Calculations on trigonal Y3Cd2Ga4Ge2 (P-3m1) with r²SCAN yield a conventional cell volume of 240.6 Å³ and a number of atoms in the cell of 11.

With r2SCAN+rVV10, we obtain for hexagonal Cd3GaSb3 (P-6m2) a conventional cell volume of 197.0 Å³, a number of formula units Z of 1 and a volume per atom of 28.15 Å³.